Computed values

crystal  symmetry  method  result
monoclinic Sn$_5$GaMg$_6$  P2/m  DFT-r2SCAN  second-order elastic constant C$_{46}$ 3.5 GPa
CaMnNiP2  I-4m2, no. 119  DFT-r2SCAN  second-order elastic constant C$_{11}$ 198 GPa; second-order elastic constant C$_{12}$ 31.6 GPa; second-order elastic constant C$_{13}$ 51.2 GPa; second-order elastic constant C$_{33}$ 106 GPa; second-order elastic constant C$_{44}$ 72.7 GPa; second-order elastic constant C$_{66}$ 53.6 GPa
BaCaGa4  Immm  DFT-r2SCAN  second-order elastic constant C$_{11}$ 98.9 GPa; second-order elastic constant C$_{12}$ 34.3 GPa; second-order elastic constant C$_{13}$ 18.1 GPa; second-order elastic constant C$_{22}$ 111 GPa; second-order elastic constant C$_{23}$ 18.1 GPa; second-order elastic constant C$_{33}$ 73.8 GPa
monoclinic Fe$_4$P$_3$  C2/m  DFT-r2SCAN  second-order elastic constant C$_{11}$ 362 GPa; second-order elastic constant C$_{12}$ 113 GPa; second-order elastic constant C$_{13}$ 102 GPa; second-order elastic constant C$_{22}$ 222 GPa; second-order elastic constant C$_{23}$ 107 GPa; second-order elastic constant C$_{33}$ 331 GPa
V4MnSi3  I4/mcm  DFT-r2SCAN  second-order elastic constant C$_{11}$ 391 GPa; second-order elastic constant C$_{12}$ 103 GPa; second-order elastic constant C$_{13}$ 80.9 GPa; second-order elastic constant C$_{33}$ 383 GPa; second-order elastic constant C$_{44}$ 96.5 GPa; second-order elastic constant C$_{66}$ 143 GPa
orthorhombic ZrHf$_2$C$_3$  Pnma  DFT-r2SCAN  second-order elastic constant C$_{44}$ 180 GPa; second-order elastic constant C$_{55}$ 198 GPa; second-order elastic constant C$_{66}$ 181 GPa
orthorhombic Bi$_2$OS$_2$  Ibam  r2SCAN+rVV10  second-order elastic constant C$_{44}$ 15.2 GPa; second-order elastic constant C$_{55}$ 13.8 GPa; second-order elastic constant C$_{66}$ 9.5 GPa
TaNi6Al  P4/mmm  DFT-r2SCAN  second-order elastic constant C$_{11}$ 330 GPa; second-order elastic constant C$_{12}$ 168 GPa; second-order elastic constant C$_{13}$ 173 GPa; second-order elastic constant C$_{33}$ 313 GPa; second-order elastic constant C$_{44}$ 152 GPa; second-order elastic constant C$_{66}$ 145 GPa
rhombohedral BiAgY$_2$O$_6$  R3  DFT-r2SCAN  second-order elastic constant C$_{11}$ 191 GPa; second-order elastic constant C$_{12}$ 113 GPa; second-order elastic constant C$_{13}$ 61.3 GPa; second-order elastic constant C$_{33}$ 110 GPa; second-order elastic constant C$_{44}$ 37.6 GPa; second-order elastic constant C$_{14}$ -1.1 GPa
Ti2NiGa3  Pmm2  DFT-r2SCAN  second-order elastic constant C$_{44}$ 69.9 GPa; second-order elastic constant C$_{55}$ 82.0 GPa; second-order elastic constant C$_{66}$ 81.4 GPa
monoclinic Hf$_3$Te$_4$  C2/m  r2SCAN+rVV10  second-order elastic constant C$_{11}$ 128 GPa; second-order elastic constant C$_{12}$ 41.6 GPa; second-order elastic constant C$_{13}$ 36.3 GPa; second-order elastic constant C$_{22}$ 113 GPa; second-order elastic constant C$_{23}$ 50.7 GPa; second-order elastic constant C$_{33}$ 151 GPa
MgGaO(BO3)  Pnma  DFT-r2SCAN  second-order elastic constant C$_{44}$ 59.7 GPa; second-order elastic constant C$_{55}$ 110 GPa; second-order elastic constant C$_{66}$ 47.1 GPa
orthorhombic Al$_{11}$Ba$_3$  Immm  DFT-r2SCAN  second-order elastic constant C$_{11}$ 97.8 GPa; second-order elastic constant C$_{12}$ 33.8 GPa; second-order elastic constant C$_{13}$ 28.6 GPa; second-order elastic constant C$_{22}$ 73.8 GPa; second-order elastic constant C$_{23}$ 32.9 GPa; second-order elastic constant C$_{33}$ 83.6 GPa
Cu3Ga3Te4Se2  Cc  r2SCAN+rVV10  second-order elastic constant C$_{44}$ 33.1 GPa; second-order elastic constant C$_{55}$ 25.6 GPa; second-order elastic constant C$_{66}$ 25.4 GPa; second-order elastic constant C$_{15}$ -0.3 GPa; second-order elastic constant C$_{25}$ 10.3 GPa; second-order elastic constant C$_{35}$ -10.1 GPa
tetragonal Pt$_2$NiTi  P4/mmm  DFT-r2SCAN  second-order elastic constant C$_{11}$ 368 GPa; second-order elastic constant C$_{12}$ 187 GPa; second-order elastic constant C$_{13}$ 180 GPa; second-order elastic constant C$_{33}$ 357 GPa; second-order elastic constant C$_{44}$ 140 GPa; second-order elastic constant C$_{66}$ 161 GPa
AgF6Si  P-1, no. 2  DFT-r2SCAN  second-order elastic constant C$_{11}$ 76.1 GPa; second-order elastic constant C$_{12}$ 6.2 GPa; second-order elastic constant C$_{13}$ 30.8 GPa; second-order elastic constant C$_{22}$ 50.1 GPa; second-order elastic constant C$_{23}$ 24.5 GPa; second-order elastic constant C$_{33}$ 78.2 GPa